Simulation summary

Task: estimate the r2SCAN+rVV10 result for Ba2SrWO6 [C2/m, No. 12].
Answer: cell volume 313.0 Å³ and number of atoms in the cell 20

Task: estimate the PBEsol result for InGaSb2 [P3m1, No. 156].
Answer: unit cell volume 126.3 Å³ and number of atoms in the cell 4

Task: estimate the PBEsol+D3 result for orthorhombic MgGeN2.
Answer: volume of the conventional unit cell (16 atoms) 190.1 Å³

Q: What does LDA give for LiNbO3-type MgTiO3 [R3c, No. 161]?
A: The unit cell volume (hexagonal axes, 30 atoms) is 295.6 Å³.

Q: What does OFR2 give for TaSi [Cmcm, No. 63]?
A: The unit-cell volume is 120.2 Å³ and the number of atoms in the cell is 8.

Q: What does PBE give for Cs2SiP2 [Ibam, No. 72]?
A: The volume of the conventional unit cell is 686.6 Å³, the number of formula units Z is 4 and the volume per atom is 34.33 Å³.

Q: What does PBEsol give for alpha-TeO2 [P41212]?
A: The unit cell volume is 174.7 Å³ and the number of atoms in the cell is 12.

Task: estimate the r2SCAN result for FrRb2Ag3Sb2 [R-3m, No. 166].
Answer: unit-cell volume (hexagonal axes, 24 atoms) 847.7 Å³ and volume per atom 35.32 Å³

Q: What does CHGNet 0.3.0 (machine-learned potential) give for Mn2CoNi [P4/mmm, No. 123]?
A: The conventional cell volume (Z = 1) is 48.54 Å³.

Q: What does r2SCAN give for CeZn6Al3 [P6/mmm]?
A: The unit-cell volume (10 atoms) is 169.2 Å³.

Q: What does r2SCAN+rVV10 give for MgHgSn [F-43m, No. 216]?
A: The conventional cell volume (Z = 4) is 309.6 Å³.

Q: What does r2SCAN+U give for Y3TiO6 [Cmmm, No. 65]?
A: The unit-cell volume (40 atoms) is 684.4 Å³ and the volume per atom is 17.11 Å³.

Q: What does r2SCAN give for TiCoGe [P-6m2]?
A: The cell volume V (3 atoms) is 40.82 Å³ and the volume per atom is 13.61 Å³.

Task: estimate the PBEsol result for ZrTa2B6 [R-3m, No. 166].
Answer: unit cell volume (hexagonal axes, Z = 3) 252.3 Å³

Q: What does r2SCAN give for Hg4OF6 [P63mc]?
A: The volume of the unit cell (22 atoms) is 315.7 Å³ and the volume per atom is 14.35 Å³.

Task: estimate the PET-OMAD-S (machine-learned potential) result for CdZn2S2Se [Cmc21, No. 36].
Answer: cell volume V 524.9 Å³ and number of formula units Z 4

Task: estimate the PBE result for Ba2BiNbO6 [Fm-3m, No. 225].
Answer: unit cell volume 650.9 Å³ and number of atoms in the cell 40

Q: What does r2SCAN give for MnPd4Al5 [P4/mmm, No. 123] (remark: doubtful)?
A: The unit cell volume is 142.1 Å³ and the number of atoms in the cell is 10.

Task: estimate the r2SCAN+rVV10 result for Li3F2 [R-3m].
Answer: unit cell volume (hexagonal axes, 15 atoms) 152.2 Å³

Task: estimate the r2SCAN result for LaCuSi [I41md, No. 109].
Answer: unit cell volume 256.4 Å³, number of atoms in the cell 12 and volume per atom 21.37 Å³

Task: estimate the r2SCAN result for RbZnInO3 [P21/m].
Answer: unit cell volume (Z = 2) 197.9 Å³ and volume per atom 16.49 Å³

Task: estimate the HSE06 result for Si4O7 [P32, No. 145].
Answer: unit cell volume 425.4 Å³ and number of atoms in the cell 33

Q: What does PET-MAD-S 1.6 (machine-learned potential) give for KAg3Cl6 [Cmmm, No. 65]?
A: The volume of the conventional unit cell is 525.2 Å³, the number of formula units Z is 2 and the volume per atom is 26.26 Å³.

Task: estimate the r2SCAN result for EuY2S3 [P-3m1, No. 164].
Answer: cell volume V 133.6 Å³, number of atoms in the cell 6 and volume per atom 22.26 Å³

Q: What does rev-vdW-DF2 give for GePbCSn [R3m, No. 160]?
A: The volume of the conventional unit cell (hexagonal axes) is 290.8 Å³, the number of atoms in the cell is 12 and the volume per atom is 24.23 Å³.

Q: What does r2SCAN give for Al3GaPAs2Sb [P1, No. 1]?
A: The unit cell volume is 189.6 Å³, the number of formula units Z is 1 and the volume per atom is 23.69 Å³.

Task: estimate the r2SCAN result for CdAl2GeAs4 [I-42m, No. 121].
Answer: cell volume 383.2 Å³ and number of formula units Z 2

Q: What does r2SCAN give for CdHg6SeTe6 [Imm2, No. 44]?
A: The unit cell volume is 966.2 Å³ and the number of formula units Z is 2.

Task: estimate the r2SCAN+rVV10 result for C16H10N4O4PbS2 [P2/c, No. 13].
Answer: unit cell volume 790.3 Å³ and number of atoms in the cell 74

Q: What does MS2 give for Y3Zn7Ga4 [C2/m, No. 12]?
A: The volume of the unit cell is 486.9 Å³, the number of formula units Z is 2 and the volume per atom is 17.39 Å³.

Q: What does r2SCAN give for BeCaSnSiP4 [I-4, No. 82]?
A: The unit cell volume (Z = 2) is 355.7 Å³.

Task: estimate the PBE result for anatase-type SnO2.
Answer: unit cell volume (12 atoms) 170.2 Å³